First-principles data

1. Cu5NiGa2S8 (I-4m2): DFT (r2SCAN) magnetic moment 0.00 μB/formula unit
2. thortveitite-type Mn2As2O7: HLE17 (remark: not the ground state) magnetic moment 10.01 μB/formula unit
3. Y2PtAg (Pmc21): DFT (r2SCAN) magnetic moment 0.00 μB/formula unit
4. NASICON-type MgTi4(PO4)6: hybrid DFT (HSE06) magnetic moment 0.00 μB/formula unit
5. orthorhombic Li3MnAs2 (Ibam): DFT (PBE) magnetic moment 0.00 μB/formula unit
6. NbRh2Fe (P4/mmm): DFT (r2SCAN) (remark: other calculations of this phase find no net moment) magnetic moment 3.40 μB/formula unit
7. trigonal WV3Se2Te6 (P3m1): DFT (PBE) (remark: another spin order may be lower) magnetic moment 2.45 μB/formula unit
8. tetragonal CuCr2Se3Cl (P4_1): r2SCANh magnetic moment 6.00 μB/formula unit
9. Ag4BrCl3 (Pm-3m): r2SCAN+rVV10 magnetic moment 0.00 μB/formula unit
10. CaEu2B10O19 (C2): DFT (r2SCAN) magnetic moment 12.00 μB/formula unit
11. monoclinic Ca2PbIrO6 (P2_1/c): DFT (r2SCAN) magnetic moment 0.00 μB/formula unit
12. cubic TlF (Fm-3m): r2SCAN+rVV10 magnetic moment 0.00 μB/formula unit
13. hexagonal In3MoS2 (P-6m2): r2SCAN+rVV10 magnetic moment 0.00 μB/formula unit
14. NaCl-type ThGe: DFT (r2SCAN) magnetic moment 0.00 μB/formula unit
15. rhombohedral Y4GeS3 (R-3m): DFT (r2SCAN) magnetic moment 0.00 μB/formula unit
16. PdPtCuBe (P4/nmm): DFT (r2SCAN) magnetic moment 0.00 μB/formula unit
17. HfRe2 (Fd-3m): DFT (r2SCAN) magnetic moment 0.00 μB/formula unit
18. hexagonal YGa2 (P6/mmm): r2SCAN+rVV10 magnetic moment 0.00 μB/formula unit
19. alpha-Zn3P2: DFT (r2SCAN) magnetic moment 0.00 μB/formula unit
20. Ca3Hg2Se3 (P4/mmm): r2SCAN+rVV10 magnetic moment 0.00 μB/formula unit
21. YNi2Si2 (P4/nmm): DFT (r2SCAN) magnetic moment 0.00 μB/formula unit
22. Si12AsN15 (P3): hybrid DFT (HSE06) magnetic moment 0.00 μB/formula unit
23. Zn7Ge(SH)12Cl4 (C2): DFT (r2SCAN) magnetic moment 0.00 μB/formula unit
24. orthorhombic Ba24Sr11ScO36 (Pmm2): r2SCAN0 magnetic moment 0.00 μB/formula unit
25. triclinic CuNbO3Cl (P-1): DFT (r2SCAN) magnetic moment 0.00 μB/formula unit
26. Fe11O16 (R-3m): r2SCAN+U magnetic moment 26.00 μB/formula unit
27. orthorhombic Ni3Cu (Imm2): mTASK magnetic moment 1.94 μB/formula unit
28. rhombohedral Zr3B3N (R3m): DFT (r2SCAN) (remark: the magnetic order is undecided) magnetic moment 0.13 μB/formula unit
29. tetragonal CoPd2Pt2 (I4/mmm): DFT (r2SCAN) (remark: the magnetic order is undecided) magnetic moment 3.33 μB/formula unit
30. orthorhombic Zr8Bi (Cmcm): DFT (r2SCAN) magnetic moment 0.00 μB/formula unit
31. cubic Cu3Mo4O12 (Im-3): DFT (PBEsol) magnetic moment 0.00 μB/formula unit
32. cubic CsAu (Pm-3m): r2SCAN+rVV10 magnetic moment 0.00 μB/formula unit